formula  space group  case  theory  remark  result
half-Heusler ZrNiGe(110) surface  F-43m, #216  6.2 Å thick layer  r2SCAN+rVV10  -  work function 4.07 eV
CaSc$_5$S$_6$  C2/m, #12  -  r²SCAN  -  resistivity times mean free path along worst axis 19.3 ×10⁻¹⁶ Ω m²
AgInTe2  I-42d  interstitial Te, in the growth that favours it most  r2SCAN+rVV10 with HSE06 band edges  -  formation energy with Fermi level at valence band top (charge +2) 1.56 eV; formation energy with Fermi level at valence band top (charge +1) 1.42 eV; formation energy with Fermi level at valence band top (charge 0) 1.62 eV; formation energy with Fermi level at valence band top (charge -1) 3.06 eV; formation energy with Fermi level at valence band top (charge -2) 4.27 eV
C3H14N2O11S2U  P2/c  -  HSE  -  theoretical band gap 4.40 eV
V$_5$Ru$_6$Pt  Immm, #71  -  r²SCAN  -  interband ε2 (3 eV) 36; interband ε2 (5 eV) 9.7
RbCmS2  P63/mmc  -  r2SCAN+rVV10  -  sizes of spin moments (with spin-orbit coupling, Cm) 6.53 μB
Ge$_2$TeS$_2$  Cc, #9  -  HSE06+SOC  -  undoped conductivity over relaxation time (900 K) 0.00012 ×10¹⁸ per Ω m s
Sc$_2$BiSb  P6$_3$/mmc, #194  -  r2SCAN+rVV10  -  permittivity at 633 nm (ε1) 12; permittivity at 633 nm (ε2) 16
Pd$_7$Ag$_4$  C2/m, #12  -  r²SCAN  -  density 11.29 g/cm³; mean distance to the nearest neighbour 2.781 Å; lattice constant a 18.46 Å; lattice constant b 2.798 Å; lattice constant c 6.902 Å; β of the conventional cell 103.9 °
Ag$_4$C$_4$N$_4$Te$_3$S  Pm, #6  +4.5% (001) biaxial strain, out-of-plane dimension fixed  evGW0@r2SCAN  -  theoretical band gap 3.09 eV
CuAu-ordered In$_{0.5}$Al$_{0.5}$As  P-4m2, #115  As$_\text{i}$ defect  HSE  further charges may be stable  transition level above valence band (+3/+1) 0.06 eV; transition level below conduction band (+3/+1) 1.47 eV; transition level above valence band (+1/0) 0.88 eV; transition level below conduction band (+1/0) 0.65 eV; transition level above valence band (0/-1) 0.96 eV; transition level below conduction band (0/-1) 0.57 eV
K3UNb2O9  P-3m1  -  r2SCAN+U  -  electron mass (in the ab plane) 1.0 m_e; electron mass (along c) 1.8 m_e
Ti3Nb2N6  P-3m1  (0001) surface  PET-MAD, on structures that it relaxed and DFT didn't  on (0001), O nearest to Nb, H to N  barrier to splitting adsorbed H2O by a learned potential, which relaxed the structures 0.02 eV
YNi$_4$Au$_8$  I4/mmm, #139  -  r²SCAN  -  mean Bader basin volume (Y) 14.4 Å³; mean Bader basin volume (Ni) 11.1 Å³; mean Bader basin volume (Au) 19.0 Å³
KZrPS5  C2/m  -  r2SCAN+rVV10  -  electron density of states mass 2.6 m_e; effective density of conduction states at 300 K 1.1e+20 per cm³; distance to the next conduction band 0.42 eV; hole mass 3.5 m_e; hole density of states mass 5.2 m_e; effective density of valence states at 300 K 3e+20 per cm³
Cs$_3$Fe$_2$Br$_9$  P6$_3$/mmc, #194  evaluated at temperature T = 300 K  r2SCAN+U+rVV10  -  lattice thermal conductivity (a) 0.46 W/(m K); lattice thermal conductivity (b) 0.46 W/(m K); lattice thermal conductivity (c) 0.43 W/(m K)